Simulation summary

Formula; Symmetry; Theory; Conventional cell volume (hexagonal axes, Z = 3) [Å³]
rhombohedral RbLuTe₂; R-3m, #166; DFT (PBE); 442.0